DFT results

Within r2SCAN+rVV10, C<sub>12</sub>H<sub>13</sub>NO (P2<sub>1</sub>) is found to have a volume of 8.6 Å³ per atom. Within r2SCAN+rVV10 with HSE06 band edges, a tetragonal LaOCl(001)/tetragonal SnO<sub>2</sub>(110) junction is found to have a valence offset (film less substrate) of 0.31 eV and a conduction offset (film less substrate) of 3.06 eV. La<sub>6</sub>CoCl<sub>11</sub> (P4<sub>2</sub>/n) was studied in r2SCAN+rVV10, where its nearest neighbours (La–Co) equals 2.41 Å and its nearest neighbours (La–Cl) equals 2.78 Å. Within DFT (PBEsol), K<sub>4</sub>WO<sub>5</sub> (I4) is found to have a static dielectric constant of 7.9.